Simulation summary

Crystal, Space group, Functional, Result
Sc4Au4SnGe3, P-43m, r²SCAN, unit-cell volume 249.5 Å³; number of formula units Z 1
Sc2GaN3, Cmc2_1, GGA-PBEsol, unit-cell volume 298.2 Å³; number of atoms in the cell 24; volume per atom 12.43 Å³
FePdNi, Amm2, SevenNet-l3i5 (machine-learned potential), unit-cell volume (Z = 4) 151.6 Å³
SiTe3, P21/c, r²SCAN+rVV10, unit-cell volume (16 atoms) 531.2 Å³; volume per atom 33.20 Å³